DFT results

Cu2HgGeTe3S (Cm)
functional: r²SCAN+rVV10
shear modulus: 23.2 GPa
modulus of elasticity: 61.5 GPa
Poisson ratio: 0.33
density ρ: 6.54 g cm⁻³
hydrostatic bulk modulus: 58.5 GPa
elastic anisotropy (universal index): 0.86

Mg6PdCu (I4/mmm)
functional: r2SCAN
shear modulus: 31.1 GPa
modulus of elasticity: 78.3 GPa
Poisson ratio: 0.26
density ρ: 3.49 g cm⁻³
hydrostatic bulk modulus: 52.0 GPa
elastic anisotropy (universal index): 3.8

BaNiSc2S4 (Cmcm, No. 63)
functional: r2SCAN
shear modulus: 45.1 GPa
modulus of elasticity: 114 GPa
Poisson ratio: 0.27
density ρ: 4.28 g cm⁻³
hydrostatic bulk modulus: 82.4 GPa
elastic anisotropy (universal index): 0.13

AuSi (P6_3/mmc, No. 194)
functional: r2SCAN
shear modulus: 19 GPa
modulus of elasticity: 54 GPa

Y4Ni3Pt (Pmm2, No. 25)
functional: r2SCAN
shear modulus: 22.2 GPa
modulus of elasticity: 61.4 GPa
Poisson ratio: 0.38
density ρ: 7.30 g cm⁻³
hydrostatic bulk modulus: 82.7 GPa
elastic anisotropy (universal index): 2.5

CaCO3 (P321)
functional: r2SCAN
shear modulus: 27.5 GPa
modulus of elasticity: 74.4 GPa
Poisson ratio: 0.35
density ρ: 2.70 g cm⁻³
hydrostatic bulk modulus: 80.3 GPa
elastic anisotropy (universal index): 2.4
experimental value: CaCO3 (R-3c): Young's modulus = 88.3 GPa (polycrystal, compacted powder, extrapolated to zero porosity, four-point beam bending); CaCO3 (calcite, R-3c): shear modulus = 32 GPa (298 K, polycrystalline average), Poisson's ratio = 0.31, bulk modulus = 76.8 GPa; CaCO3 (phase not stated): density = 2.7 g/cm³ (biological mineral)

Bi2InCrO6 (P2_1/c, No. 14)
functional: r²SCAN+U
shear modulus: 66.2 GPa
modulus of elasticity: 176 GPa
Poisson ratio: 0.33
density ρ: 8.91 g cm⁻³
hydrostatic bulk modulus: 168 GPa
elastic anisotropy (universal index): 0.13

Al2BiSb (I-42d, No. 122)
functional: r2SCAN
shear modulus: 29 GPa
modulus of elasticity: 74 GPa